{"compound": "WHfO4", "space_group": "Cmmm", "method": "RPBE", "conventional cell volume (12 atoms) [Å³]": 148.7}
{"compound": "orthorhombic ordered AlAs0.8Sb0.2", "space_group": "Imm2", "method": "PET-OMAD-S (machine-learned potential)", "conventional cell volume (20 atoms) [Å³]": 480.4}
{"compound": "cubic ordered Hf0.75Zr0.25N", "space_group": "Pm-3m", "method": "PET-OMAD-S (machine-learned potential)", "conventional cell volume [Å³]": 91.73, "number of atoms in the cell": 8}
{"compound": "tetragonal Li2NiN", "space_group": "P4/mmm", "method": "r2SCAN meta-GGA", "conventional cell volume [Å³]": 56.64, "number of formula units Z": 1}